DFT results

ThCr2Si2-type KNi2Se2 in I4/mmm, tetragonal was studied in DFT-r2SCAN, where its volume of the unit cell equals 201.7 Å³, its number of formula units Z equals 2 and its volume per atom equals 20.17 Å³.

Within rev-vdW-DF2, TaWS2Se2 in R3m, rhombohedral is found to have a unit-cell volume (hexagonal axes) of 355.4 Å³ and a number of atoms in the cell of 18.

Within DFT-PBEsol, Hf3Zr3C4 in P3m1 is found to have a unit-cell volume of 150.9 Å³ and a number of atoms in the cell of 10.

Within PET-OMAD-S (machine-learned potential), CdSn3Se4 in R-3m, rhombohedral is found to have a volume of the unit cell (hexagonal axes, Z = 6) of 1215 Å³.

Within GAM, Li3TaO4 in I-42m is found to have a cell volume of 191.6 Å³, a number of atoms in the cell of 16 and a volume per atom of 11.98 Å³.

Within DFT-r2SCAN, YbAg8 in I41/amd is found to have a cell volume V of 695.2 Å³ and a number of formula units Z of 4.

Within r²SCAN+D3(BJ), SO3 in P-421c is found to have a unit cell volume (Z = 8) of 414.6 Å³.

ordered MgSe0.5S0.5 in R-3m, rhombohedral was studied in HSEsol, where its volume of the unit cell (hexagonal axes) equals 223.1 Å³ and its number of atoms in the cell equals 12.

Within DFT-r2SCAN, Ti2Ni3 in C2/m is found to have a unit cell volume (10 atoms) of 125.2 Å³ and a volume per atom of 12.52 Å³.

Within DFT-PBEsol, BeCdSe2 in Pmc21, orthorhombic is found to have a unit cell volume (8 atoms) of 174.8 Å³.

CaSi2 in Pnma was studied in PET-MAD-S 1.6 (machine-learned potential), where its volume of the unit cell (24 atoms) equals 544.1 Å³.

HfTi2C2 in R-3m was studied in DFT-PBEsol, where its cell volume V (hexagonal axes, Z = 3) equals 192.5 Å³.

Within DFT-PBE, TaGe in Pm, monoclinic is found to have a cell volume V of 217.4 Å³ and a number of atoms in the cell of 12.

Na2O (sodium oxide) in P4/nmm, tetragonal was studied in DFT-r2SCAN, where its cell volume V equals 81.54 Å³ and its number of formula units Z equals 2.

IrAsTe in Pmn21 was studied in rSCAN, where its cell volume V equals 124.3 Å³ and its number of formula units Z equals 2.

Within r²SCAN+rVV10, MgSb2 in Pna21, orthorhombic is found to have a conventional cell volume of 427.1 Å³ and a number of atoms in the cell of 12.

Zr4Zn3In in P4/mmm was studied in DFT-PBEsol, where its conventional cell volume equals 149.3 Å³ and its number of formula units Z equals 1.

Within MACE-MPA-0 (machine-learned potential), Ba2SrEuPd4Zn4 in C2/m, monoclinic is found to have a cell volume of 613.2 Å³, a number of formula units Z of 2 and a volume per atom of 25.55 Å³.

Within DFT-r2SCAN, Au3Cu3Ga2 in Pmmm is found to have a conventional cell volume (Z = 1) of 117.5 Å³ and a volume per atom of 14.69 Å³.

Mg2NiO3 in Immm, orthorhombic was studied in r²SCAN+rVV10, where its unit-cell volume equals 109.3 Å³, its number of atoms in the cell equals 12 and its volume per atom equals 9.112 Å³.

TlIr2F11 in Ibam, orthorhombic was studied in DFT-r2SCAN, where its unit cell volume (Z = 4) equals 994.0 Å³.

Within DFT-PBEsol, KAu2 in Imma is found to have a cell volume (Z = 4) of 293.9 Å³ and a volume per atom of 24.50 Å³.

Within DFT-r2SCAN, W2CoP3 in R-3m, rhombohedral is found to have a unit-cell volume (hexagonal axes) of 246.8 Å³ and a number of formula units Z of 3.

Within DFT-r2SCAN, Ba3Pt2Zn3 in Cmcm, orthorhombic is found to have a cell volume V (Z = 4) of 904.6 Å³.